* CsSbF4 (Pbam), Sr on Cs's site, site 4h at 0.14 0.76 0.5: r2SCAN with HSE06 band edges unpaired-spin count for q = +1 0.00, unpaired-spin count for q = 0 1, unpaired-spin count for q = -1 0.00
* SnGeO4 (Cmmm), Al on Ge's site: r2SCAN with HSE06 band edges (remark: further charges may be stable) unpaired-spin count for q = 0 1, unpaired-spin count for q = -1 0.00
* Ag6SiO4(SeO4) (I41/amd), Al on Si's site: r2SCAN with HSE06 band edges unpaired-spin count for q = 0 1, unpaired-spin count for q = -1 0.00
* SrTaF7 (P21/m), La on Sr's site: r2SCAN with HSE06 band edges (remark: further charges may be stable; Its formation energy is below zero at every Fermi level, so either the crystal takes up this defect in bulk, or a competing phase that would limit it isn't listed) unpaired-spin count for q = +1 0.00, unpaired-spin count for q = 0 1
* AlCd2AgS4 (I-42m), N_S defect: r2SCAN with HSE06 band edges unpaired-spin count for q = +2 1, unpaired-spin count for q = +1 0.00, unpaired-spin count for q = 0 1, unpaired-spin count for q = -1 0.00
* NbAgRb2S4 (Fddd), H_i defect: r2SCAN+rVV10 with HSE06 band edges unpaired-spin count for q = +1 0.00, unpaired-spin count for q = 0 1, unpaired-spin count for q = -1 0.00
* MgGeP2 (I-42d), Co on Mg's site: r2SCAN with HSE06 band edges unpaired-spin count for q = +1 2, unpaired-spin count for q = 0 3, unpaired-spin count for q = -1 2
* Au3Y3Sb4 (I-43d), Va_Sb defect: r2SCAN with HSE06 band edges (remark: further charges may be stable) unpaired-spin count for q = +1 0.00, unpaired-spin count for q = 0 1, unpaired-spin count for q = -2 1